Simulation summary

| Compound | Symmetry | Case | Theory | Remark | Result | experiment |
|---|---|---|---|---|---|---|
| YMn2Ge2 | I4/mmm | - | r2SCAN meta-GGA | - | heat capacity C_p at 300 K 121.5 J/(mol K); specific heat capacity at 300 K 0.353 J g⁻¹ K⁻¹; electronic specific heat C_el 1.5 J/(mol K) | - |
| NbWMo2 | P4/mmm | - | r2SCAN meta-GGA | - | E_above_hull 9 meV per atom; cohesive energy 6.51 eV per atom; DOS(E_F) 0.42 per eV per atom; unrenormalised electronic heat capacity coefficient 3.92 mJ/(mol K²); ρ_calc 12.02 g/cc; E_form (SOC) -0.093 eV per atom | - |
| PON (phosphorus oxynitride) | I41/a | - | first-order quasi-harmonic phonons in HSE06 (with r²SCAN's k-mesh correction) | - | average linear thermal expansion coefficient at 300 K (HSE06) 4.7 ppm/°C; average linear CTE (300–1000 K, HSE06) 7.1 ppm/°C; HSE06-calculated mean Grüneisen constant at 300 K 0.19; thermal pressure coefficient γ_V at 300 K calculated with HSE06 0.26 MPa/K; K_R (300 K, HSE06) 18.7 GPa; constant-pressure heat capacity C_p at 300 K (HSE06) 41.1 J/(mol K) | PON (cristobalite-type, I-42d): bulk modulus 83 GPa (298 K, nonhydrostatic compression, Birch-Murnaghan fit spanning a subtle transition at 12-20 GPa, synchrotron X-ray diffraction) |
| Y4CoGa | C2/c | - | r2SCAN meta-GGA | - | E_above_hull 69 meV per atom; cohesive energy 4.26 eV per atom; DOS(E_F) 0.65 per eV per atom; unrenormalised electronic heat capacity coefficient 9.12 mJ/(mol K²); ρ_calc 5.13 g/cc | - |
| ordered ScSe0.5S0.5 | P63/mmc | - | r2SCAN meta-GGA | - | E_above_hull 0.0 meV per atom; cohesive energy 5.40 eV per atom; DOS(E_F) 0.35 per eV per atom; unrenormalised electronic heat capacity coefficient 1.66 mJ/(mol K²); ρ_calc 4.41 g/cc | - |
| TaNbCo4Mo2 | P-4m2 | - | PBEsol+DMFT | - | Sommerfeld coefficient γ 33.584 mJ/(mol K²) | - |
| V9Cr3Ni4 | P-42m | double counting: fixed, bands: pbesol, kelvin: 600 | PBEsol+DMFT at 600 K with a fixed double counting | - | relative DMFT spectral weight of the magnetic ions at the poorer gap edge (taken as 0 for no gap or a gap set by a wide band) 0.00 %; electronic heat capacity coefficient by DMFT 112 mJ/(mol K²) | - |
| B19 TiAu martensite | - | (001) in-plane biaxial strain of +1.5%, no out-of-plane cell relaxation | PBEsol+DMFT | - | Sommerfeld coefficient γ 16.656 mJ/(mol K²) | - |
| Fe5Ir4 | I4/mmm | +1.2% shear strain between [110] and [001] | PBEsol+DMFT | not the ground state | Sommerfeld coefficient γ 62.262 mJ/(mol K²) | - |
| CeRh | Cmcm | - | r2SCAN meta-GGA | - | cohesive energy 5.50 eV per atom; DOS(E_F) 1.53 per eV per atom; unrenormalised electronic heat capacity coefficient 7.22 mJ/(mol K²); ρ_calc 9.32 g/cc | Sommerfeld coefficient 17 mJ/(mol K²) (CrB type, low-temperature linear term) |
| ScNiAl2 | Cmcm | - | r2SCAN meta-GGA | - | isochoric heat capacity C_V at T = 50 K 11.6 J/(mol K); isochoric heat capacity C_V at T = 100 K 44.0 J/(mol K); isochoric heat capacity C_V at T = 200 K 78.0 J/(mol K); isochoric heat capacity C_V at T = 298 K 88.8 J/(mol K); isochoric heat capacity C_V at T = 600 K 96.8 J/(mol K); isochoric heat capacity C_V at T = 1000 K 98.8 J/(mol K) | - |
| Sr3ScInSb4 | Pnnm | - | PET-MAD, harmonic, at constant volume, on a structure that the potential relaxed and DFT didn't | - | constant-volume heat capacity C_V at 298 K (MLIP, harmonic approximation) 218.7 J/(mol K) | - |
| RhNi4 | I4/m | (110) face, film thickness 11.9 Å | PBEsol+DMFT | - | Sommerfeld coefficient γ 65.50 mJ/(mol K²) | - |
| YAu2Si2 | P4/nmm | - | r2SCAN meta-GGA | - | E_above_hull 59 meV per atom; cohesive energy 4.61 eV per atom; DOS(E_F) 0.28 per eV per atom; unrenormalised electronic heat capacity coefficient 3.30 mJ/(mol K²); ρ_calc 9.64 g/cc; E_form (SOC) -0.580 eV per atom | - |
| NbCo8 | I4/mmm | on the lattice of MnCo8 | PBEsol+DMFT | - | Sommerfeld coefficient γ 94.23 mJ/(mol K²) | - |
| NiAu | P4/nmm | - | PBEsol+DMFT | - | Sommerfeld coefficient γ 15.118 mJ/(mol K²) | - |
| CoRhP | Pnma | - | r2SCAN meta-GGA | - | E_above_hull 69 meV per atom; cohesive energy 5.10 eV per atom; DOS(E_F) 0.55 per eV per atom; unrenormalised electronic heat capacity coefficient 3.87 mJ/(mol K²); ρ_calc 9.17 g/cc | - |
| Ba2RhO4 | I4/mmm | - | r2SCAN meta-GGA | - | E_above_hull 10 meV per atom; cohesive energy 5.13 eV per atom; DOS(E_F) 0.40 per eV per atom; unrenormalised electronic heat capacity coefficient 6.51 mJ/(mol K²); ρ_calc 6.86 g/cc | - |
| Zr6Cr3NiIr2 | Cmmm | - | PBEsol+DMFT | - | Sommerfeld coefficient γ 52.72 mJ/(mol K²) | - |
| amorphous Ta-Ti-Ge-Hf-O (cation ratio Ta:Ti:Ge:Hf = 67:13:12:8) | - | - | r²SCAN+rVV10 | a learned potential made the glass | lattice vibrational entropy at 300 K 2.37 k_B per atom; ZPVE 73.0 meV per atom | - |
| KAgAmTe3 | Cmcm | - | r²SCAN+rVV10 | - | E_above_hull 54 meV per atom; cohesive energy 3.31 eV per atom; DOS(E_F) 0.51 per eV per atom; unrenormalised electronic heat capacity coefficient 7.20 mJ/(mol K²); ρ_calc 6.57 g/cc; E_form (SOC) -0.969 eV per atom | - |
| Sr6AuAs2N | P21/c | - | r²SCAN+rVV10 | - | E_above_hull 101 meV per atom; cohesive energy 3.61 eV per atom; DOS(E_F) 0.13 per eV per atom; unrenormalised electronic heat capacity coefficient 3.1 mJ/(mol K²); ρ_calc 4.88 g/cc; E_form (SOC) -0.975 eV per atom | - |
| Ti5CrSb2 | I4/mcm | - | r2SCAN meta-GGA | - | E_above_hull 44 meV per atom; cohesive energy 4.38 eV per atom; DOS(E_F) 0.73 per eV per atom; unrenormalised electronic heat capacity coefficient 13.84 mJ/(mol K²); ρ_calc 6.26 g/cc; E_form (SOC) -0.384 eV per atom | - |
| PdZr2Se6 | C2/m | - | r²SCAN+rVV10 | - | E_above_hull 125 meV per atom; cohesive energy 4.66 eV per atom; DOS(E_F) 0.37 per eV per atom; unrenormalised electronic heat capacity coefficient 7.92 mJ/(mol K²); ρ_calc 5.92 g/cc | - |
| LaPdAl | P-6m2 | - | PBEsol+DMFT | - | Sommerfeld coefficient γ 5.319 mJ/(mol K²) | - |
| AlAsO3 (aluminum arsenite) | R-3 | - | r²SCAN+rVV10, harmonic, at constant volume | - | harmonic heat capacity C_V at 298 K (r2SCAN) 85.5 J/(mol K) | - |
| ordered BaGe0.5Si0.5 | Amm2 | - | r2SCAN meta-GGA | - | E_above_hull 7 meV per atom; cohesive energy 3.77 eV per atom; DOS(E_F) 0.24 per eV per atom; unrenormalised electronic heat capacity coefficient 1.12 mJ/(mol K²); ρ_calc 4.82 g/cc | - |
| La5Co2Pd | I4/mcm | - | r2SCAN meta-GGA | - | E_above_hull 89 meV per atom; cohesive energy 4.32 eV per atom; DOS(E_F) 0.79 per eV per atom; unrenormalised electronic heat capacity coefficient 14.96 mJ/(mol K²); ρ_calc 7.39 g/cc | - |
| Ni5AlAs | P4/mmm | - | PBEsol+DMFT | - | Sommerfeld coefficient γ 3.206 mJ/(mol K²) | - |
| W2Ru7Co | P3m1 | - | PBEsol+DMFT | - | Sommerfeld coefficient γ 27.95 mJ/(mol K²) | - |
| K3SrNp2O9 | P-3m1 | - | r2SCAN meta-GGA | - | E_above_hull 61 meV per atom; cohesive energy 5.30 eV per atom; DOS(E_F) 0.74 per eV per atom; unrenormalised electronic heat capacity coefficient 26.4 mJ/(mol K²); ρ_calc 5.55 g/cc; E_form (SOC) -2.767 eV per atom | - |
| Ra4GdIr3O12 | R-3m | - | r2SCAN meta-GGA | - | E_above_hull 0.0 meV per atom; cohesive energy 5.43 eV per atom; DOS(E_F) 0.35 per eV per atom; unrenormalised electronic heat capacity coefficient 16.6 mJ/(mol K²); ρ_calc 9.91 g/cc; E_form (SOC) -2.181 eV per atom | - |